Calculated properties

With AM05, we obtain for Cu2ZnSiSSe3 (space group Cc, no. 9) (remark: doubtful: it includes the strain energy of another functional's geometry) an E_rel (reference: Cm ordering, 67% unlike pairs) of 3.427 meV per atom.